## tetragonal GaY3Zn2 (space group P4/mmm)
DFT-PBEsol results
ρ(300 K): 55.8 μΩ-cm

## triclinic AsCl8H2Tl (space group P-1)
r2SCAN+rVV10 results
H-site Vzz: 0.73 ×10²¹ V/m²
ηQ(H): 0.22
magnitude of CQ(H): 0.051 MHz
maximum hydrogen nuclear quadrupole resonance (NQR) frequency: 0.041 MHz